| compound | case | method | remark | calculated band-gap energy [eV] |
|---|---|---|---|---|
| rock-salt promethium nitride | start: HSE06 | GW (G0W0@HSE06) | 4f levels left out | 0.89 |